Simulation summary

With DFT-r2SCAN, we obtain for LaHf₅ in P-62m a width of the hyperbolic region of 0.00 eV and an avg. Im ε_inter for λ from 800 to 2500 nm of 54.

Calculations on La3Ag2Au9 in Immm with DFT-r2SCAN yield a width of the hyperbolic region of 0.00 eV and an avg. Im ε_inter for λ from 800 to 2500 nm of 42.

With DFT-r2SCAN, we obtain for Mg₃Cu₂Ga₄ in C2/m a width of the hyperbolic region of 0.00 eV and an avg. Im ε_inter for λ from 800 to 2500 nm of 47.

With DFT-r2SCAN, we obtain for Ca₂NiPtZn in Imm2 a width of the hyperbolic region of 0.00 eV and an avg. Im ε_inter for λ from 800 to 2500 nm of 23.

With r2SCAN+rVV10, we obtain for CaBi₅ in Cmmm a width of the hyperbolic region of 0.00 eV and an avg. Im ε_inter for λ from 800 to 2500 nm of 72.

With DFT-r2SCAN, we obtain for LaAg2Ga in Amm2 a width of the hyperbolic region of 0.00 eV and an avg. Im ε_inter for λ from 800 to 2500 nm of 44.

Calculations on Mg₆AgGa in I4/mmm with DFT-r2SCAN yield a width of the hyperbolic region of 0.00 eV and an avg. Im ε_inter for λ from 800 to 2500 nm of 62.

With DFT-r2SCAN, we obtain for Ni8PtP2 in Cm a width of the hyperbolic region of 0.00 eV and an avg. Im ε_inter for λ from 800 to 2500 nm of 56.

With DFT-r2SCAN, we obtain for La5PtGa2 in Pbam a width of the hyperbolic region of 0.00 eV and an avg. Im ε_inter for λ from 800 to 2500 nm of 43.

With DFT-r2SCAN, we obtain for TiTaNb₂ in P4/mmm a width of the hyperbolic region of 0.00 eV and an avg. Im ε_inter for λ from 800 to 2500 nm of 32.

With DFT-r2SCAN, we obtain for LaSn₂Ge in P4/mmm a width of the hyperbolic region of 0.00 eV and an avg. Im ε_inter for λ from 800 to 2500 nm of 48.

With DFT-r2SCAN, we obtain for FeTi₆N₄ in Cmcm a width of the hyperbolic region of 0.00 eV and an avg. Im ε_inter for λ from 800 to 2500 nm of 37.